Calculated properties

DFT (r2SCAN) run on CdZnAs4 (P21/c) finished: volume of the conventional unit cell = 605.5 Å³, number of atoms in the cell = 24, volume per atom = 25.23 Å³
DFT (r2SCAN) run on tetragonal CuNiHfSi2 (P4/nmm, tetragonal) finished: volume of the conventional unit cell (10 atoms) = 137.0 Å³
DFT-PBEsol run on orthorhombic InHClF (Pmmm, orthorhombic) finished: volume of the conventional unit cell (Z = 1) = 80.59 Å³
DFT (r2SCAN) run on monoclinic Au5Cr (P2/m, monoclinic) (remark: not the ground state) finished: volume of the conventional unit cell (Z = 1) = 103.3 Å³, volume per atom = 17.21 Å³
SevenNet-0 (machine-learned potential) run on monoclinic Zn2Au2Sc3Ge2 (Cm, monoclinic) finished: volume of the conventional unit cell (Z = 2) = 327.5 Å³, volume per atom = 18.19 Å³
rev-vdW-DF2 run on orthorhombic PtS2 (platinum disulphide) (Pbca, orthorhombic) finished: volume of the conventional unit cell = 239.7 Å³, number of formula units Z = 4
r²SCAN+rVV10 run on Ag2CdSiTe3S (Cm) finished: volume of the conventional unit cell = 453.9 Å³, number of formula units Z = 2
PBE+D3(BJ) run on monoclinic Sb4S4BrI3 (Pm, monoclinic) finished: volume of the conventional unit cell = 338.2 Å³, number of atoms in the cell = 12